Simulation summary

La2AgP2O in C2/m, holes / HSE06 + SOC / thermoelectric power at 600 K and a carrier density of 1e+18 cm⁻³: 476 μV K⁻¹ / thermoelectric power at 600 K and a carrier density of 1e+19 cm⁻³: 355 μV K⁻¹ / thermoelectric power at 600 K and a carrier density of 1e+20 cm⁻³: 167 μV K⁻¹ / thermoelectric power at 600 K and a carrier density of 1e+21 cm⁻³: 45 μV K⁻¹
cubic Pt₃Bi₂S₂ in I2₁3, hole carriers / r2SCAN + SOC (remark: The undoped crystal's own electrons and holes change the coefficient by 10 μV/K or more up to 10²¹ per cm³ at 300 K, up to 10²¹ at 600 K and up to 10²¹ at 900 K, and the second set's often at heavier doping and lower temperature too. Those values, of which some even have their sign reversed, hang on the overlap, and on giving electrons and holes the same relaxation time. r2SCAN can close a real gap) / thermoelectric power at 600 K and a carrier density of 1e+18 cm⁻³: -14 μV K⁻¹ / thermoelectric power at 600 K and a carrier density of 1e+19 cm⁻³: -14 μV K⁻¹ / thermoelectric power at 600 K and a carrier density of 1e+20 cm⁻³: -14 μV K⁻¹ / thermoelectric power at 600 K and a carrier density of 1e+21 cm⁻³: -8 μV K⁻¹